DFT results

La3CuSiSe7 (P6_3) by r2SCAN+rVV10 => constant-volume heat capacity (Cv, 50 K) 113 J/(mol K), constant-volume heat capacity (Cv, 100 K) 208 J/(mol K), constant-volume heat capacity (Cv, 200 K) 266 J/(mol K), constant-volume heat capacity (Cv, 298 K) 282 J/(mol K), constant-volume heat capacity (Cv, 600 K) 295 J/(mol K), constant-volume heat capacity (Cv, 1000 K) 298 J/(mol K)
CaPt3O6 (Cmmm) by r2SCAN meta-GGA => constant-volume heat capacity (Cv, 50 K) 26 J/(mol K), constant-volume heat capacity (Cv, 100 K) 70 J/(mol K), constant-volume heat capacity (Cv, 200 K) 140 J/(mol K), constant-volume heat capacity (Cv, 298 K) 183 J/(mol K), constant-volume heat capacity (Cv, 600 K) 229 J/(mol K), constant-volume heat capacity (Cv, 1000 K) 241 J/(mol K)
Ni2PtS6 (C2/m) by r2SCAN+rVV10 => constant-volume heat capacity (Cv, 50 K) 27.9 J/(mol K), constant-volume heat capacity (Cv, 100 K) 86.4 J/(mol K), constant-volume heat capacity (Cv, 200 K) 166.5 J/(mol K), constant-volume heat capacity (Cv, 298 K) 194.4 J/(mol K), constant-volume heat capacity (Cv, 600 K) 216.9 J/(mol K), constant-volume heat capacity (Cv, 1000 K) 221.4 J/(mol K)
Na4HgP2 (R-3m) by r2SCAN+rVV10 => constant-volume heat capacity (Cv, 50 K) 58.8 J/(mol K), constant-volume heat capacity (Cv, 100 K) 115.5 J/(mol K), constant-volume heat capacity (Cv, 200 K) 154.0 J/(mol K), constant-volume heat capacity (Cv, 298 K) 164.5 J/(mol K), constant-volume heat capacity (Cv, 600 K) 172.2 J/(mol K), constant-volume heat capacity (Cv, 1000 K) 173.6 J/(mol K)
InAl3P4 (P-43m) by r2SCAN meta-GGA => constant-volume heat capacity (Cv, 50 K) 29.6 J/(mol K), constant-volume heat capacity (Cv, 100 K) 74.4 J/(mol K), constant-volume heat capacity (Cv, 200 K) 140.0 J/(mol K), constant-volume heat capacity (Cv, 298 K) 168.0 J/(mol K), constant-volume heat capacity (Cv, 600 K) 190.4 J/(mol K), constant-volume heat capacity (Cv, 1000 K) 196.0 J/(mol K)
Ba2ZnGe2OS6 (P-421m) by r2SCAN meta-GGA => constant-volume heat capacity (Cv, 50 K) 82 J/(mol K), constant-volume heat capacity (Cv, 100 K) 162 J/(mol K), constant-volume heat capacity (Cv, 200 K) 239 J/(mol K), constant-volume heat capacity (Cv, 298 K) 266 J/(mol K), constant-volume heat capacity (Cv, 600 K) 290 J/(mol K), constant-volume heat capacity (Cv, 1000 K) 296 J/(mol K)
RaF2 (Fm-3m) by r2SCAN meta-GGA => constant-volume heat capacity (Cv, 50 K) 22.8 J/(mol K), constant-volume heat capacity (Cv, 100 K) 47.7 J/(mol K), constant-volume heat capacity (Cv, 200 K) 65.7 J/(mol K), constant-volume heat capacity (Cv, 298 K) 70.5 J/(mol K), constant-volume heat capacity (Cv, 600 K) 73.8 J/(mol K), constant-volume heat capacity (Cv, 1000 K) 74.4 J/(mol K)
Ag2Zn(CO3)2 (R-3) by r2SCAN meta-GGA => constant-volume heat capacity (Cv, 50 K) 57 J/(mol K), constant-volume heat capacity (Cv, 100 K) 111 J/(mol K), constant-volume heat capacity (Cv, 200 K) 160 J/(mol K), constant-volume heat capacity (Cv, 298 K) 187 J/(mol K), constant-volume heat capacity (Cv, 600 K) 234 J/(mol K), constant-volume heat capacity (Cv, 1000 K) 256 J/(mol K)
Y2Al3Si2 (C2/m) by r2SCAN meta-GGA => constant-volume heat capacity (Cv, 50 K) 25.2 J/(mol K), constant-volume heat capacity (Cv, 100 K) 83.3 J/(mol K), constant-volume heat capacity (Cv, 200 K) 139.3 J/(mol K), constant-volume heat capacity (Cv, 298 K) 156.8 J/(mol K), constant-volume heat capacity (Cv, 600 K) 170.1 J/(mol K), constant-volume heat capacity (Cv, 1000 K) 172.9 J/(mol K)
Li2CoW2O8 (P-1) by r2SCAN+U => constant-volume heat capacity (Cv, 50 K) 30 J/(mol K), constant-volume heat capacity (Cv, 100 K) 88 J/(mol K), constant-volume heat capacity (Cv, 200 K) 186 J/(mol K), constant-volume heat capacity (Cv, 298 K) 238 J/(mol K), constant-volume heat capacity (Cv, 600 K) 296 J/(mol K), constant-volume heat capacity (Cv, 1000 K) 313 J/(mol K)
Cs3AsO4 (caesium arsenate) (Pnma) by r2SCAN meta-GGA => constant-volume heat capacity (Cv, 50 K) 82.4 J/(mol K), constant-volume heat capacity (Cv, 100 K) 117.6 J/(mol K), constant-volume heat capacity (Cv, 200 K) 149.6 J/(mol K), constant-volume heat capacity (Cv, 298 K) 167.2 J/(mol K), constant-volume heat capacity (Cv, 600 K) 188.8 J/(mol K), constant-volume heat capacity (Cv, 1000 K) 195.2 J/(mol K)
monoclinic silicon diphosphate (SiP2O7) by r2SCAN meta-GGA => constant-volume heat capacity (Cv, 50 K) 10 J/(mol K), constant-volume heat capacity (Cv, 100 K) 40 J/(mol K), constant-volume heat capacity (Cv, 200 K) 101 J/(mol K), constant-volume heat capacity (Cv, 298 K) 143 J/(mol K), constant-volume heat capacity (Cv, 600 K) 206 J/(mol K), constant-volume heat capacity (Cv, 1000 K) 231 J/(mol K)
Ba2AuScO6 (Fm-3m) by r2SCAN meta-GGA => constant-volume heat capacity (Cv, 50 K) 38 J/(mol K), constant-volume heat capacity (Cv, 100 K) 100 J/(mol K), constant-volume heat capacity (Cv, 200 K) 172 J/(mol K), constant-volume heat capacity (Cv, 298 K) 204 J/(mol K), constant-volume heat capacity (Cv, 600 K) 236 J/(mol K), constant-volume heat capacity (Cv, 1000 K) 244 J/(mol K)
brownmillerite Ca2FeGaO5 by r2SCAN+U => constant-volume heat capacity (Cv, 50 K) 22.5 J/(mol K), constant-volume heat capacity (Cv, 100 K) 73.8 J/(mol K), constant-volume heat capacity (Cv, 200 K) 144.0 J/(mol K), constant-volume heat capacity (Cv, 298 K) 178.2 J/(mol K), constant-volume heat capacity (Cv, 600 K) 210.6 J/(mol K), constant-volume heat capacity (Cv, 1000 K) 219.6 J/(mol K)
MgHg3S4 (P-43m) by r2SCAN+rVV10 => constant-volume heat capacity (Cv, 50 K) 75.2 J/(mol K), constant-volume heat capacity (Cv, 100 K) 120.8 J/(mol K), constant-volume heat capacity (Cv, 200 K) 168.8 J/(mol K), constant-volume heat capacity (Cv, 298 K) 184.0 J/(mol K), constant-volume heat capacity (Cv, 600 K) 195.2 J/(mol K), constant-volume heat capacity (Cv, 1000 K) 198.4 J/(mol K)
HfTaVO6 (P4_2nm) by r2SCAN+U => constant-volume heat capacity (Cv, 50 K) 24.3 J/(mol K), constant-volume heat capacity (Cv, 100 K) 67.5 J/(mol K), constant-volume heat capacity (Cv, 200 K) 135.0 J/(mol K), constant-volume heat capacity (Cv, 298 K) 171.0 J/(mol K), constant-volume heat capacity (Cv, 600 K) 207.9 J/(mol K), constant-volume heat capacity (Cv, 1000 K) 217.8 J/(mol K)